According to HSE06, Y$_2$NiSiO$_6$ (P2$_1$) has a V/N of 12.2 Å³ per atom.
According to r2SCAN, HfTiN (Cmmm) has a 400–700 nm absorption cross section per volume of a sphere in water in the small-particle limit of 16 μm²/μm³ and a 700–1350 nm absorption cross section per volume of a sphere in water in the small-particle limit of 7.0 μm²/μm³.
According to HSE06, the point defect V$_{O}$ in BaBiSbO$_6$ (P-31c) (remark: further charges may be stable) has a (+2/+1) double donor level above the valence band of 1.60 eV, a (+2/+1) double donor level below the conduction band of 1.76 eV, a (+1/0) donor level above the valence band of 1.81 eV and a (+1/0) donor level below the conduction band of 1.55 eV.
According to LDA, the point defect Al$_{Ge}$ in Zr$_2$TiGeO$_8$ (I-4) (site fraction 1/4) (remark: doubtful: the moment doesn't fit the electron count, so bands are partly filled on this k-mesh) has a total spin magnetic moment of the cell of 0.549 μB and a highest spin moment of any atom of 0.043 μB.